## Sr2ZrO4 (Pbam), mobile electrons
HSE06 with spin–orbit coupling results
thermoelectric power at 600 K and a carrier density of 1e+18 cm⁻³: -553 μV/K
thermoelectric power at 600 K and a carrier density of 1e+19 cm⁻³: -356 μV/K
thermoelectric power at 600 K and a carrier density of 1e+20 cm⁻³: -173 μV/K
thermoelectric power at 600 K and a carrier density of 1e+21 cm⁻³: -58 μV/K

## AgCuCdSnSe4 (I-4), mobile holes (h⁺)
r2SCAN with spin–orbit coupling results
remark: The undoped crystal's own electrons and holes change the coefficient by 10 μV/K or more up to 10¹⁹ per cm³ at 300 K, up to 10²⁰ at 600 K and up to 10²⁰ at 900 K, and the second set's often at heavier doping and lower temperature too. Those values, of which some even have their sign reversed, hang on the gap, and on giving electrons and holes the same relaxation time. r2SCAN usually makes a gap too narrow. HSE06 gives these bands a gap of 0.56 eV
thermoelectric power at 600 K and a carrier density of 1e+18 cm⁻³: -56 μV/K
thermoelectric power at 600 K and a carrier density of 1e+19 cm⁻³: 36 μV/K
thermoelectric power at 600 K and a carrier density of 1e+20 cm⁻³: 245 μV/K
thermoelectric power at 600 K and a carrier density of 1e+21 cm⁻³: 124 μV/K

## AuInSnSe3 (Cmcm), mobile holes (h⁺)
HSE06 with spin–orbit coupling results
thermoelectric power at 600 K and a carrier density of 1e+18 cm⁻³: 499 μV/K
thermoelectric power at 600 K and a carrier density of 1e+19 cm⁻³: 321 μV/K
thermoelectric power at 600 K and a carrier density of 1e+20 cm⁻³: 144 μV/K
thermoelectric power at 600 K and a carrier density of 1e+21 cm⁻³: 35 μV/K

## 3C-SiC (F-43m), electrons
r2SCAN with spin–orbit coupling results
thermoelectric power at 600 K and a carrier density of 1e+18 cm⁻³: -532 μV/K
thermoelectric power at 600 K and a carrier density of 1e+19 cm⁻³: -335 μV/K
thermoelectric power at 600 K and a carrier density of 1e+20 cm⁻³: -153 μV/K
thermoelectric power at 600 K and a carrier density of 1e+21 cm⁻³: -42 μV/K

## Cu2CdGeSe2S2 (Fmm2), mobile electrons
r2SCAN with spin–orbit coupling results
remark: The undoped crystal's own electrons and holes change the coefficient by 10 μV/K or more up to 10¹⁸ per cm³ at 600 K and up to 10¹⁹ at 900 K, and the second set's often at heavier doping and lower temperature too. Those values hang on the gap, and on giving electrons and holes the same relaxation time. r2SCAN usually makes a gap too narrow. HSE06 gives these bands a gap of 1.19 eV
thermoelectric power at 600 K and a carrier density of 1e+18 cm⁻³: -299 μV/K
thermoelectric power at 600 K and a carrier density of 1e+19 cm⁻³: -143 μV/K
thermoelectric power at 600 K and a carrier density of 1e+20 cm⁻³: -76 μV/K

## GaSiTe (R-3m), electrons
HSE06 with spin–orbit coupling results
thermoelectric power at 600 K and a carrier density of 1e+18 cm⁻³: -579 μV/K
thermoelectric power at 600 K and a carrier density of 1e+19 cm⁻³: -382 μV/K
thermoelectric power at 600 K and a carrier density of 1e+20 cm⁻³: -198 μV/K
thermoelectric power at 600 K and a carrier density of 1e+21 cm⁻³: -84 μV/K

## CuInHfS4 (Imma), holes
r2SCAN with spin–orbit coupling results
remark: The undoped crystal's own electrons and holes change the coefficient by 10 μV/K or more up to 10¹⁸ per cm³ at 600 K and up to 10¹⁹ at 900 K, and the second set's often at heavier doping and lower temperature too. Those values, of which some even have their sign reversed, hang on the gap, and on giving electrons and holes the same relaxation time. r2SCAN usually makes a gap too narrow. HSE06 gives these bands a gap of 1.29 eV
thermoelectric power at 600 K and a carrier density of 1e+18 cm⁻³: 438 μV/K
thermoelectric power at 600 K and a carrier density of 1e+19 cm⁻³: 509 μV/K
thermoelectric power at 600 K and a carrier density of 1e+20 cm⁻³: 320 μV/K
thermoelectric power at 600 K and a carrier density of 1e+21 cm⁻³: 146 μV/K

## Sb2TeS2 (R-3m), mobile holes (h⁺)
HSE06 with spin–orbit coupling results
thermoelectric power at 600 K and a carrier density of 1e+18 cm⁻³: 712 μV/K
thermoelectric power at 600 K and a carrier density of 1e+19 cm⁻³: 514 μV/K
thermoelectric power at 600 K and a carrier density of 1e+20 cm⁻³: 320 μV/K
thermoelectric power at 600 K and a carrier density of 1e+21 cm⁻³: 146 μV/K

## N-melilite (Y2Si3O3N4), mobile electrons
HSE06 with spin–orbit coupling results
thermoelectric power at 600 K and a carrier density of 1e+18 cm⁻³: -529 μV/K
thermoelectric power at 600 K and a carrier density of 1e+19 cm⁻³: -333 μV/K
thermoelectric power at 600 K and a carrier density of 1e+20 cm⁻³: -152 μV/K
thermoelectric power at 600 K and a carrier density of 1e+21 cm⁻³: -43 μV/K

## SrSnF6 (Fm-3m), holes
r2SCAN with spin–orbit coupling results
remark: The holes are so heavy that they may hop rather than move in bands, which the calculation assumes
thermoelectric power at 600 K and a carrier density of 1e+18 cm⁻³: 893 μV/K
thermoelectric power at 600 K and a carrier density of 1e+19 cm⁻³: 695 μV/K
thermoelectric power at 600 K and a carrier density of 1e+20 cm⁻³: 496 μV/K
thermoelectric power at 600 K and a carrier density of 1e+21 cm⁻³: 297 μV/K

## BaAg2SiSe2S2 (C2), mobile electrons
r2SCAN with spin–orbit coupling results
thermoelectric power at 600 K and a carrier density of 1e+18 cm⁻³: -423 μV/K
thermoelectric power at 600 K and a carrier density of 1e+19 cm⁻³: -234 μV/K
thermoelectric power at 600 K and a carrier density of 1e+20 cm⁻³: -102 μV/K

## NaSbP2S6 (P2_1), mobile electrons
HSE06 with spin–orbit coupling results
thermoelectric power at 600 K and a carrier density of 1e+18 cm⁻³: -681 μV/K
thermoelectric power at 600 K and a carrier density of 1e+19 cm⁻³: -483 μV/K
thermoelectric power at 600 K and a carrier density of 1e+20 cm⁻³: -287 μV/K
thermoelectric power at 600 K and a carrier density of 1e+21 cm⁻³: -102 μV/K